When 1L-PdSe2/1L-PtS2 is calculated with HSE06 with r²SCAN's spin-orbit shift, the theoretical band gap E_g of the bottom layer is 2.621 eV and the theoretical band gap E_g of the top layer is 2.252 eV. When 1L-SnSe/1L-PtSeS is calculated with HSE06 with r²SCAN's spin-orbit shift (remark: unreliable, as it has next to no gap), the theoretical band gap E_g of the bottom layer is 2.11 eV and the theoretical band gap E_g of the top layer is 1.51 eV. When ZrSeS on HfS2 is calculated with HSE06 with r²SCAN's spin-orbit shift, the theoretical band gap E_g of the bottom layer is 2.007 eV and the theoretical band gap E_g of the top layer is 1.376 eV. We ran HSE06 with r²SCAN's spin-orbit shift on 1L-HfNI/1L-SnS and found that its theoretical band gap E_g of the bottom layer is 2.126 eV and its theoretical band gap E_g of the top layer is 1.367 eV. When 1L-CaI2/1L-SnS2 is calculated with HSE06 with r²SCAN's spin-orbit shift, the theoretical band gap E_g of the bottom layer is 2.46 eV and the theoretical band gap E_g of the top layer is 4.65 eV. We ran HSE06 with r²SCAN's spin-orbit shift on 1L-InOCl/1L-phosphorene and found that its theoretical band gap E_g of the bottom layer is 1.55 eV and its theoretical band gap E_g of the top layer is 4.25 eV. We ran HSE06 with r²SCAN's spin-orbit shift on 1L-MoS2/1L-MoTeSe and found that its theoretical band gap E_g of the bottom layer is 1.59 eV and its theoretical band gap E_g of the top layer is 2.07 eV.